Simulation summary

Formula & Symmetry & Functional & C$_{v}$(50 K) [J/(mol K)] & C$_{v}$(100 K) [J/(mol K)] & C$_{v}$(200 K) [J/(mol K)] & C$_{v}$(298 K) [J/(mol K)] & C$_{v}$(600 K) [J/(mol K)] & C$_{v}$(1000 K) [J/(mol K)] \\
\hline
tetragonal SrHI & P4/nmm, #129 & r2SCAN+rVV10 & 29.4 & 42.6 & 50.1 & 56.4 & 67.5 & 72.0 \\